First-principles data

| Formula | Space group | Functional | Remark | Result |
|---|---|---|---|---|
| MgPb₄Se₅ | I4 | r2SCAN+rVV10 | - | unit cell volume 549.6 Å³; number of atoms in the cell 20; volume per atom 27.48 Å³ |
| CuLuSi | P6₃mc | r2SCAN+SOC | - | unit cell volume 102.3 Å³; number of formula units Z 2; volume per atom 17.04 Å³ |
| rhombohedral BiAlO3 | R3c | vdW-DF3-opt2 | - | unit cell volume (hexagonal axes, Z = 6) 335.0 Å³; volume per atom 11.17 Å³ |
| Be₃Fe | P6₃/mmc | DFT-PBE | - | unit cell volume (Z = 2) 67.20 Å³ |
| Al₃Pt₅ | Cmmm | DFT-HSE06 | - | unit cell volume 231.8 Å³; number of atoms in the cell 16; volume per atom 14.49 Å³ |
| Sr3ZnRu2O9 | P-3m1 | DFT-r2SCAN | - | unit cell volume (Z = 1) 183.6 Å³ |
| In₃ScC₃ | P6̄m2 | DFT-r2SCAN | - | unit cell volume 125.1 Å³; number of formula units Z 1 |
| Sc2N | R-3m | r2SCAN+SOC | - | unit cell volume (hexagonal axes) 143.6 Å³; number of formula units Z 3 |
| Ru₃MnV₂ | P4/mmm | DFT-PBEsol | not the ground state | unit cell volume (Z = 1) 78.90 Å³ |
| AuSbS₂ | R3m | DFT-PBEsol | - | unit cell volume (hexagonal axes, Z = 3) 268.6 Å³; volume per atom 22.38 Å³ |
| B₅C₂N₅ | P1̄ | DFT-r2SCAN | - | unit cell volume 679.0 Å³; number of formula units Z 6; volume per atom 9.430 Å³ |
| CuSc₂Y | Cmcm | DFT-r2SCAN | - | unit cell volume (Z = 4) 371.0 Å³; volume per atom 23.19 Å³ |
| NiIrSi₄ | P4/mmm | HISS | - | unit cell volume 82.88 Å³; number of formula units Z 1 |
| SbP₃O₄F₄ | P1 | rVV10 | - | unit cell volume (12 atoms) 193.3 Å³ |
| RbNbO3 | P4mm | DFT-PBE | - | unit cell volume (Z = 1) 84.90 Å³ |
| InSb₅Se₄Te₅ | Cm | MACE-MPA-0+D3(BJ) (machine-learned potential) | - | unit cell volume (30 atoms) 877.5 Å³ |